Crystal & Symmetry & Functional & Result \\
\hline
Mg3Pd4Al2 & P-3m1 & DFT (PBEsol) & volume of the unit cell 137.2 Å³; number of formula units Z 1 \\
Ba3ZrTi2O9 & Amm2 & r2SCAN+D3(BJ)-ATM & volume of the unit cell 401.2 Å³; number of atoms in the cell 30 \\
BaGeTe4Tl2 & I-42m, No. 121 & r2SCAN+rVV10 & volume of the unit cell 548.0 Å³; number of formula units Z 2 \\
AlIn3Ti6Zn2 & I4mm, No. 107 & SevenNet-l3i5 (machine-learned potential) & volume of the unit cell 418.9 Å³; number of atoms in the cell 24 \\
AuLaPtZn & R3m, No. 160 & DFT (r2SCAN) & volume of the unit cell (hexagonal axes) 257.6 Å³; number of atoms in the cell 12 \\
C3GaTi4 MAX phase & - & DFT (r2SCAN) & volume of the unit cell (Z = 2) 190.4 Å³; volume per atom 11.90 Å³ \\
C7H5Cl2NO2 & P-1 & rVV10 & volume of the unit cell 382.1 Å³; number of atoms in the cell 34 \\
Co5Gd & P6/mmm, No. 191 & DFT (PBEsol) & volume of the unit cell 79.15 Å³; number of atoms in the cell 6 \\
O7Sc2Ti2 & C2/m, No. 12 & hybrid DFT (HSE06) & volume of the unit cell 286.7 Å³; number of formula units Z 2 \\
La2MoN6W & R3, No. 146 & DFT (r2SCAN) & volume of the unit cell (hexagonal axes) 394.2 Å³; number of formula units Z 3 \\
Pb2MgO3 & Pnma & DFT (r2SCAN) & volume of the unit cell (Z = 4) 409.2 Å³ \\
Bi2O6Zn & C2, No. 5 & MACE-MPA-0 (machine-learned potential) & volume of the unit cell 252.1 Å³; number of atoms in the cell 18 \\
lithium bismuthide (Li3Bi) & P63/mmc, No. 194 & DFT (r2SCAN) & volume of the unit cell (Z = 2) 166.4 Å³ \\
La2Rh2AlSi & P4mm & HISS & volume of the unit cell 132.3 Å³; number of atoms in the cell 6 \\
Ga4Se7Sr & C2/c, No. 15 & vdW-DF2 & volume of the unit cell (48 atoms) 1498 Å³ \\
SnGe & I-4m2 & PET-MAD-S 1.6 (machine-learned potential) & volume of the unit cell 93.62 Å³; number of formula units Z 2 \\